Computed values

r2SCAN gives Y2Ni2BiSb (Cm) a total magnetic moment of 0.00 μB per formula unit.
r2SCAN predicts that NiPt₅ (Cmmm, no. 65) has a total magnetic moment of 2.18 μB per formula unit.
r2SCANh gives Ta₇Zn₈SbO₂₈ (Cm, no. 8) a total magnetic moment of 0.00 μB per formula unit.
r2SCAN gives Al₂BeSiAs₄ (Pc, no. 7) a total magnetic moment of 0.00 μB per formula unit.
PBEsol predicts that MnScF₅ (C2/c, no. 15) (remark: other calculations of this phase find no net moment) has a total magnetic moment of 5.00 μB per formula unit.
r2SCAN gives Pt₁₆Pd₄As₅Se₁₁ (P1, no. 1) a total magnetic moment of 0.00 μB per formula unit.
r2SCAN predicts that Al₄IrNiCo₂ (Pmm2, no. 25) (remark: another spin order may be lower) has a total magnetic moment of 1.52 μB per formula unit.
r2SCAN+U predicts that RuFeO₄ (I4₁md, no. 109) has a total magnetic moment of 0.00 μB per formula unit.